DFT results

[r2SCANh, of the electrons alone, at long wavelengths] VRhCa₂O₆ (P2₁/c): refractive index = 2.927, birefringence = 0.062